Simulation summary

Calculations on BiSn4Sb3 in Pm-3m, #221 with r²SCAN+rVV10 yield a g(EF) of 0.45 per eV per atom.

With r²SCAN, we obtain for PdCdCsF6 in Imma, #74 a nearest-neighbour bond length d(Pd–F) of 1.96 Å, a nearest-neighbour bond length d(Cd–F) of 2.16 Å and a nearest-neighbour bond length d(Cs–F) of 3.06 Å.

Calculations on Ru2Nd3Ge2 in Pbcm, #57 with r²SCAN (remark: 4f levels left out) yield a computed electronic band gap of 0.00 eV.

Calculations on Zn8Pd3Y3 in Immm, #71 with r²SCAN yield a lightness in the CIE L*a*b* color space of 83, a CIELAB a* of -1, a b* coordinate in CIELAB colour space of 4 and a C* value in CIELAB color space of 4.

Calculations on Ga3B2P5 in R3m, #160 with GGA-PBEsol yield a lowest zone-center optical phonon frequency (negative if imaginary) of 63.76 cm⁻¹.

With r²SCAN, we obtain for zavaritskite (bismuthyl fluoride) a density of 8.88 g/cm³, an E_compound − E_competing phases of 23 meV per atom and a cohesion energy of 3.92 eV atom⁻¹. Measurements on BiOF (P4/nmm) find a density of 9.21 g/cm³ (zavaritskite, calculated from X-ray cell).

With r²SCAN, we obtain for TiYNaO4 in Pbcm, #57 a nearest-neighbour bond length d(Ti–O) of 1.74 Å, a nearest-neighbour bond length d(Y–O) of 2.17 Å and a nearest-neighbour bond length d(Na–O) of 2.28 Å.

With r²SCAN + SOC, we obtain for TiSe5 in Cmcm, #63 (remark: The undoped crystal's own electrons and holes change the coefficient by 10 μV/K or more up to 10¹⁹ per cm³ at 300 K, up to 10¹⁹ at 600 K and up to 10²⁰ at 900 K, and the second set's often at heavier doping and lower temperature too. Those values, of which some even have their sign reversed, hang on the gap, and on giving electrons and holes the same relaxation time. r2SCAN usually makes a gap too narrow) an undoped Seebeck coefficient α at 300 K (scattering rate ∝ DOS) of 92 μV K⁻¹, an undoped Seebeck coefficient α at 600 K (scattering rate ∝ DOS) of 103 μV K⁻¹ and an undoped Seebeck coefficient α at 900 K (scattering rate ∝ DOS) of 95 μV K⁻¹.